According to rev-vdW-DF2, BSe (boron monoselenide) (P6_3mc, #186) has a unit cell volume of 59.61 Å³, a number of formula units Z of 2 and a volume per atom of 14.90 Å³. At the PBEsol level, Na2Bi2O2SSe (P4mm, #99) shows a conventional cell volume (8 atoms) of 150.6 Å³. According to PBEsol, W3TeO12 (Amm2) has a volume of the conventional unit cell of 440.1 Å³ and a number of formula units Z of 2. At the MACE-MPA-0 (machine-learned potential) level, Sc3In2N5 (R-3m, #166) shows a volume of the conventional unit cell (hexagonal axes) of 361.5 Å³, a number of formula units Z of 3 and a volume per atom of 12.05 Å³. At the PBEsol level, Au2Al (I4_1/amd, #141) shows a cell volume V (12 atoms) of 203.2 Å³. At the r2SCAN level, SrCa(OH)2Br2 (P3m1, #156) shows a volume of the unit cell (8 atoms) of 149.8 Å³. According to PET-MAD-S 1.6+D3(BJ) (machine-learned potential), Mg2HgZn2Se5 (I-4m2, #119) has a unit cell volume of 500.5 Å³ and a number of atoms in the cell of 20. At the MACE-MPA-0 (machine-learned potential) level, Nb5Ir (Cmmm, #65) shows a unit-cell volume (12 atoms) of 209.3 Å³.